Computed values

According to DFT-PBEsol, YFeO3 (space group P63/mmc) (remark: not the ground state) has a unit-cell volume of 122.0 Å³, a number of atoms in the cell of 10 and a volume per atom of 12.20 Å³.

At the PET-OMat-S (machine-learned potential) level, NbTaN (space group P4/nmm) shows a unit-cell volume (6 atoms) of 80.18 Å³.

At the r²SCAN+rVV10 level, Au3Na2KSe3 (space group P2_1/m) shows a unit-cell volume (18 atoms) of 457.2 Å³ and a volume per atom of 25.40 Å³.

At the DFT-PBEsol level, HgLiKAs (space group R3m) shows a unit-cell volume (hexagonal axes, 12 atoms) of 315.9 Å³.